First-principles data

orthorhombic BaAu2Si2 [Fddd, No. 70]
functional: r2SCAN meta-GGA
reflectance (450 nm): 48 %
reflectance (550 nm): 47 %
reflectance (633 nm): 48 %
reflectance (650 nm): 49 %

orthorhombic HfTaNb14 [Cmmm, No. 65]
functional: r2SCAN meta-GGA
reflectance (450 nm): 54 %
reflectance (550 nm): 51 %
reflectance (633 nm): 55 %
reflectance (650 nm): 58 %

tetragonal BaRuZn2Ge [P4/mmm, No. 123]
functional: r2SCAN meta-GGA
reflectance (450 nm): 41 %
reflectance (550 nm): 39 %
reflectance (633 nm): 40 %
reflectance (650 nm): 40 %

rhombohedral Y3Pd4 [R-3, No. 148]
functional: r2SCAN meta-GGA
reflectance (450 nm): 41 %
reflectance (550 nm): 44 %
reflectance (633 nm): 55 %
reflectance (650 nm): 56 %

rhombohedral CaPt5As [R-3, No. 148]
functional: r2SCAN meta-GGA
reflectance (450 nm): 55 %
reflectance (550 nm): 59 %
reflectance (633 nm): 59 %
reflectance (650 nm): 59 %

tetragonal BaMgGe [P4/nmm, No. 129]
functional: r2SCAN meta-GGA
reflectance (450 nm): 46 %
reflectance (550 nm): 51 %
reflectance (633 nm): 50 %
reflectance (650 nm): 50 %

tetragonal V3Mo2Rh [P4/mmm, No. 123]
functional: r2SCAN meta-GGA
reflectance (450 nm): 57 %
reflectance (550 nm): 63 %
reflectance (633 nm): 67 %
reflectance (650 nm): 68 %

monoclinic Nb5W5Mo2 [C2/m, No. 12]
functional: r2SCAN meta-GGA
reflectance (450 nm): 56 %
reflectance (550 nm): 56 %
reflectance (633 nm): 59 %
reflectance (650 nm): 60 %

cubic Hf2Ir6B [Fm-3m, No. 225]
functional: r2SCAN meta-GGA
reflectance (450 nm): 48 %
reflectance (550 nm): 48 %
reflectance (633 nm): 47 %
reflectance (650 nm): 47 %

monoclinic Nb6NiRu5 [C2/m, No. 12]
functional: r2SCAN meta-GGA
reflectance (450 nm): 60 %
reflectance (550 nm): 60 %
reflectance (633 nm): 63 %
reflectance (650 nm): 63 %

ZrRuPtIn [F-43m]
functional: r2SCAN meta-GGA
reflectance (450 nm): 49 %
reflectance (550 nm): 47 %
reflectance (633 nm): 52 %
reflectance (650 nm): 52 %

orthorhombic Mg4PdGa3 [Pmm2, No. 25]
functional: r2SCAN meta-GGA
reflectance (450 nm): 69 %
reflectance (550 nm): 71 %
reflectance (633 nm): 75 %
reflectance (650 nm): 75 %

monoclinic Ti2Nb6Ru [C2/m, No. 12]
functional: r2SCAN meta-GGA
reflectance (450 nm): 58 %
reflectance (550 nm): 63 %
reflectance (633 nm): 63 %
reflectance (650 nm): 62 %

orthorhombic BaInSn3 [Cmcm, No. 63]
functional: r2SCAN meta-GGA
reflectance (450 nm): 64 %
reflectance (550 nm): 60 %
reflectance (633 nm): 60 %
reflectance (650 nm): 59 %

orthorhombic Y2Cu5Zn5 [Pmmm, No. 47]
functional: r2SCAN meta-GGA
reflectance (450 nm): 43 %
reflectance (550 nm): 63 %
reflectance (633 nm): 72 %
reflectance (650 nm): 74 %

orthorhombic Sc2Rh5Sn [Pbam, No. 55]
functional: r2SCAN meta-GGA
reflectance (450 nm): 56 %
reflectance (550 nm): 56 %
reflectance (633 nm): 54 %
reflectance (650 nm): 53 %

monoclinic Ti3SbN [C2/m, No. 12]
functional: r2SCAN meta-GGA
reflectance (450 nm): 50 %
reflectance (550 nm): 54 %
reflectance (633 nm): 55 %
reflectance (650 nm): 55 %

CaSn2Se4 [Cmcm]
functional: r2SCAN+rVV10
reflectance (450 nm): 41 %
reflectance (550 nm): 32 %
reflectance (633 nm): 31 %
reflectance (650 nm): 31 %

monoclinic Mg8PdBi2 [C2/m, No. 12]
functional: r2SCAN meta-GGA
reflectance (450 nm): 63 %
reflectance (550 nm): 58 %
reflectance (633 nm): 55 %
reflectance (650 nm): 55 %

Au3InBi [P21/m]
functional: r2SCAN meta-GGA
reflectance (450 nm): 68 %
reflectance (550 nm): 70 %
reflectance (633 nm): 71 %
reflectance (650 nm): 71 %

rhombohedral Sr4Rh9Ga5 [R-3m, No. 166]
functional: r2SCAN meta-GGA
reflectance (450 nm): 55 %
reflectance (550 nm): 60 %
reflectance (633 nm): 58 %
reflectance (650 nm): 58 %

monoclinic BiTeSe4 [P2/m, No. 10]
functional: r2SCAN+rVV10
reflectance (450 nm): 49 %
reflectance (550 nm): 51 %
reflectance (633 nm): 47 %
reflectance (650 nm): 46 %

cubic MnAlCr4S8 [F-43m, No. 216]
functional: r2SCAN meta-GGA
reflectance (450 nm): 30 %
reflectance (550 nm): 29 %
reflectance (633 nm): 26 %
reflectance (650 nm): 26 %

tetragonal Mg5Pt4Au [P4/mmm, No. 123]
functional: r2SCAN meta-GGA
reflectance (450 nm): 64 %
reflectance (550 nm): 68 %
reflectance (633 nm): 69 %
reflectance (650 nm): 69 %

tetragonal LaFe2B2 [I4/mmm, No. 139]
functional: r2SCAN meta-GGA
reflectance (450 nm): 47 %
reflectance (550 nm): 45 %
reflectance (633 nm): 43 %
reflectance (650 nm): 44 %

tetragonal Rb2In7Bi [P-4m2, No. 115]
functional: r2SCAN meta-GGA
reflectance (450 nm): 53 %
reflectance (550 nm): 55 %
reflectance (633 nm): 59 %
reflectance (650 nm): 59 %

tetragonal HfSnSb [P4/nmm, No. 129]
functional: r2SCAN meta-GGA
reflectance (450 nm): 50 %
reflectance (550 nm): 46 %
reflectance (633 nm): 45 %
reflectance (650 nm): 45 %

cubic Ta3Ru [Pm-3n, No. 223]
functional: r2SCAN meta-GGA
reflectance (450 nm): 67 %
reflectance (550 nm): 64 %
reflectance (633 nm): 61 %
reflectance (650 nm): 61 %

Nb2NiSi2 [C2/m]
functional: r2SCAN meta-GGA
reflectance (450 nm): 48 %
reflectance (550 nm): 52 %
reflectance (633 nm): 52 %
reflectance (650 nm): 52 %

tetragonal MoFeNi2 [I4/mmm, No. 139]
functional: r2SCAN meta-GGA
reflectance (450 nm): 62 %
reflectance (550 nm): 60 %
reflectance (633 nm): 59 %
reflectance (650 nm): 59 %

tetragonal SrMg2Ag2 [I4/mmm, No. 139]
functional: r2SCAN meta-GGA
reflectance (450 nm): 74 %
reflectance (550 nm): 83 %
reflectance (633 nm): 83 %
reflectance (650 nm): 84 %

rhombohedral Y4PdPt2 [R-3m, No. 166]
functional: r2SCAN meta-GGA
reflectance (450 nm): 31 %
reflectance (550 nm): 43 %
reflectance (633 nm): 56 %
reflectance (650 nm): 59 %